We ran DFT (r2SCAN) on tetragonal Ba1 Cr1 O3 in I4/mcm, no. 140 and found that its net magnetic moment is 0.00 μB/formula unit.
We ran DFT-PBEsol on hexagonal Cl3 Cr1 Cs1 in P6₃/mmc, no. 194 (remark: other calculations of this phase find no net moment) and found that its magnetic moment is 4.0 μB per formula unit.
When monoclinic Au1 Se2 V1 in P2₁/m, no. 11 is calculated with r2SCAN+rVV10, the magnetic moment is 0.00 μB/formula unit.
When KCoO2 in I-42d is calculated with r2SCAN+U, the total spin moment is 0.00 μB/formula unit.